First-principles data

We ran DFT (r2SCAN) on Fe2MnAl (Immm) and found that its states at the Fermi level per eV per atom of its element (Fe 3d) is 0.66, its states at the Fermi level per eV per atom of its element (Mn 3d) is 0.48 and its states at the Fermi level per eV per atom of its element (Al 3p) is 0.30.

We ran r2SCAN+rVV10 on Ag3Sn3Se8 (R-3m) and found that its states at the Fermi level per eV per atom of its element (Ag 4d) is 0.42, its states at the Fermi level per eV per atom of its element (Sn 5s) is 0.043, its states at the Fermi level per eV per atom of its element (Sn 5p) is 0.023 and its states at the Fermi level per eV per atom of its element (Se 4p) is 0.59.

We ran DFT (r2SCAN) on Y5As4S (Immm) and found that its states at the Fermi level per eV per atom of its element (Y 4d) is 0.30, its states at the Fermi level per eV per atom of its element (As 4s) is 0.001, its states at the Fermi level per eV per atom of its element (As 4p) is 0.061 and its states at the Fermi level per eV per atom of its element (S 3p) is 0.033.

We ran DFT (r2SCAN) on La6Pt3Ag (P2_1/m) and found that its states at the Fermi level per eV per atom of its element (La 5d) is 1.20, its states at the Fermi level per eV per atom of its element (La 4f) is 0.12, its states at the Fermi level per eV per atom of its element (Pt 5d) is 0.082 and its states at the Fermi level per eV per atom of its element (Ag 4d) is 0.042.

We ran DFT (r2SCAN) on MgWPd6 (P4/mmm) and found that its states at the Fermi level per eV per atom of its element (W 5d) is 1.25 and its states at the Fermi level per eV per atom of its element (Pd 4d) is 0.13.

When WRu3 (I4/mmm) is calculated with DFT (r2SCAN), the states at the Fermi level per eV per atom of its element (W 5d) is 0.51 and the states at the Fermi level per eV per atom of its element (Ru 4d) is 0.80.

When NbPd4Zn5 (P4/mmm) is calculated with DFT (r2SCAN), the states at the Fermi level per eV per atom of its element (Nb 4d) is 1.01, the states at the Fermi level per eV per atom of its element (Pd 4d) is 0.13 and the states at the Fermi level per eV per atom of its element (Zn 3d) is 0.009.

We ran DFT (r2SCAN) on CaPt2Sn2 (P2_1/m) and found that its states at the Fermi level per eV per atom of its element (Ca 3d) is 0.31, its states at the Fermi level per eV per atom of its element (Pt 5d) is 0.23, its states at the Fermi level per eV per atom of its element (Sn 5s) is 0.051 and its states at the Fermi level per eV per atom of its element (Sn 5p) is 0.42.